Simulation summary

Cu3S5SeY3 (space group P31m) | HSE06 hybrid DFT | average electron effective mass: 0.83 m0